With r2SCAN+U, we obtain for tetragonal NiPaIrO6 (P42nm) a net magnetization of 0.00 μ_B/atom. With r2SCAN, we obtain for Fe2PdSi2 (I4/mmm) (no spin) a ρ of 7.06 g/cm³, a cohesive energy (E_coh) of 4.39 eV atom⁻¹ and a DOS at E_F of 1.227 per eV per atom. With r2SCAN+rVV10 shifted to the HSE06 gap, we obtain for triclinic C8H8Cu3I3N6S (P-1) a direct optical absorption onset E_onset at 1 μm⁻¹ of 3.38 eV, a theoretical absorption edge offset above E_g of 0.08 eV, a direct optical absorption onset E_onset at 10 μm⁻¹ of 4.37 eV, an optical absorption coefficient for vertical transitions at a wavelength of 589 nm of 0.00 per μm and a maximum theoretical PV efficiency for a 0.5-micrometer-thick absorber (direct absorption only) of 1.7 %. Calculations on CsVIO6 (P312) with r2SCAN yield an E_form of -1.44 eV atom⁻¹. Calculations on Mg4SiSn (P4/mmm) with PBEsol yield a theoretical VBM–CBM gap of 0.00 eV. With r2SCAN, we obtain for trigonal AcPdSbH (P3m1) an interband imaginary permittivity ε″ at 0.5 eV of 14, an interband imaginary permittivity ε″ at 0.75 eV of 21, an interband imaginary permittivity ε″ at 1 eV of 22, an interband imaginary permittivity ε″ at 1.25 eV of 13, an interband imaginary permittivity ε″ at 1.5 eV of 11 and an interband imaginary permittivity ε″ at 2 eV of 2.8. With r2SCAN, we obtain for the Sc-vacancy pair (ScSi–VC) in 4H-SiC a lowest energy found at a separation of 3.61 Å relative to the nearest-neighbor pair (charge state -1) of 2.38 eV. Calculations on monoclinic MgSc5S6 (C2/m) with r2SCAN yield a V_zz at the Mg nucleus of -0.18 ×10²¹ V/m², an EFG asymmetry (Mg) of 0.11, a Mg quadrupolar coupling magnitude of 0.854 MHz and a frequency of the uppermost Mg NQR line of 0.256 MHz. Calculations on monoclinic La2Hf2O7 (P21) (lattice fixed to that of La2Ti2O7) with r2SCAN (remark: doubtful: two programs disagree under PBEsol) yield a harmonic average of the effective mass of holes over crystal directions of 2.558 m₀. With r2SCAN+rVV10 shifted to the HSE06 gap, we obtain for monoclinic Cs3AcU2Se6 (C2/m) a theoretical absorption edge offset above E_g of 0.01 eV, a direct optical absorption onset E_onset at 10 μm⁻¹ of 1.49 eV, an optical absorption coefficient for vertical transitions at a wavelength of 589 nm of 6.1 per μm and a maximum theoretical PV efficiency for a 0.5-micrometer-thick absorber (direct absorption only) of 32.0 %. Calculations on trigonal ordered W0.25Mo0.75SeS (P3m1) with r2SCAN+rVV10 yield a shear modulus μ of 38.4 GPa, a modulus of elasticity in tension of 93.3 GPa, a Poisson's coefficient ν of 0.22, a ρ of 6.56 g/cm³, a bulk modulus B of 40.0 GPa and a Ranganathan–Ostoja-Starzewski anisotropy index of 4.8. With HSE06, we obtain for tetragonal CaLaCo4Ge4 (P4/mmm) a theoretical VBM–CBM gap of 0.00 eV. With r2SCAN, we obtain for monoclinic Sr7Au5 (C2/m) a shear modulus μ of 12.4 GPa, a modulus of elasticity in tension of 32.7 GPa, a Poisson's coefficient ν of 0.32, a ρ of 6.32 g/cm³, a bulk modulus B of 30.1 GPa and a Ranganathan–Ostoja-Starzewski anisotropy index of 0.36. With r2SCAN, we obtain for Ba2NiPt3Sb4 (P-4m2) a density of states at the Fermi level with spin-orbit coupling of 0.57 per eV per atom. With r2SCAN, we obtain for trigonal Zr3Tc2Al (P-3m1) a K_0 of 158 GPa. With r2SCAN+rVV10, we obtain for trigonal RbPr2Te3 (P-3m1) a K_0 of 37 GPa. Calculations on Li2Pd (P6/mmm) with r2SCAN yield an unscreened free-electron (Drude) plasma energy of 6.07 eV, a lowest principal unscreened plasma frequency of 4.65 eV, a lowest plasmon energy ħω_pl of 7.03 eV, an interband threshold energy E_ib of 1.10 eV, a total solar absorptance of an opaque surface of 36 % and a T_lum (film thickness 10 nm) of 26 %. Calculations on monoclinic SrMnP2O7 (P21/c) (300 K) with r2SCAN+U yield a κ_L along a in a single 100 nm grain of 2.0 W m-1 K-1, a grain-interior phonon thermal conductivity parallel to b at 100 nm grain size of 1.8 W m-1 K-1 and a phonon thermal conductivity in the c direction inside one 100 nm grain of 1.4 W m-1 K-1. Calculations on hexagonal BaNi2In9 (P6/mmm) with r2SCAN yield a width of the hyperbolic frequency range of 0.00 eV and a mean ε2 over 800–2500 nm (interband only, no Drude term) of 60. With HSE06, we obtain for substitutional Se on the Cl site (SeCl) in monoclinic CdC4N2H4Cl2 (C2/m) an E(+/0) - E_VBM of 1.59 eV, an E_CBM - E(+/0) of 2.26 eV, an E(0/-) - E_VBM of 2.53 eV and an E_CBM - E(0/-) of 1.31 eV. With r2SCAN, we obtain for Y2Co2Sn (Cmmm) a density of states at the Fermi level with spin-orbit coupling of 0.33 per eV per atom. Calculations on tetragonal Sr2NiO2Br2 (I4/mmm) (spin-unpolarized) with r2SCAN+D3(BJ) yield a mean density of states in a window of roughly ±0.4 eV centred on E_F of 0.545 states/eV per atom. With r2SCAN+rVV10, we obtain for the cubic ZnSe(110)/cubic MgO(100) interface, lattice match 2 a work of separation of 0.265 J/m2, a shortest nearest-neighbor distance across the interface of 3.09 Å and an interface dipole of 0.317 eV. Calculations on BaMgBe2Cl8 (R-3) with r2SCAN yield an ab-plane effective electron mass of 0.73 m₀ and an electron effective mass along c of 0.80 m₀. Calculations on Sr2CoZnN (P4/mmm) with r2SCAN yield a Drude plasma energy ħΩ_p of 2.98 eV, an rms band velocity at the Fermi level of 4.09 ×10⁵ m/s, a λ × ρ_0 of 24.8 ×10⁻¹⁶ Ω m², a smallest intraband plasma frequency of 2.90 eV, a maximum Drude plasma frequency of 3.15 eV and a resistivity–mean free path product along the best axis of 22.7 ×10⁻¹⁶ Ω m². With r2SCAN, we obtain for the 193Ir Mössbauer spectrum of WCrCoIr (Pmmm) an iridium isomer shift referenced to metallic iridium of 1.60 mm/s. With r2SCAN+rVV10, we obtain for amorphous Zn29Sn28Zr22Al21 oxide (remark: a learned potential made the glass) a mass density of 5.39 g/cm³. Calculations on orthorhombic Fe3Pd3Pt2 (Pmmm) with r2SCAN yield an average net Bader charge per Fe atom of 0.78 e, an average net Bader charge per Pd atom of -0.28 e and an average net Bader charge per Pt atom of -0.75 e. Calculations on YPt2Ge2 (C2/m) with r2SCAN yield a Re ε_r at 633 nm wavelength of -1.2 and an Im(ε) at 633 nm of 16. With PBEsol+D3(BJ), we obtain for antifluorite Mg2Si ((111) biaxial strain, ε = +2%) a minimum optical phonon frequency ω_min at the Γ point (imaginary modes negative) of 278.4 cm⁻¹. Calculations on Mg2HgO3 (C2/c) with r2SCAN yield an average distance from the Hg site to its 6 nearest neighbors of 2.382 Å. With SCAN+rVV10, we obtain for monoclinic In2ZrF6 (C2/m) (remark: doubtful: it includes the strain energy of another functional's geometry) an E_form of -3.06 eV atom⁻¹.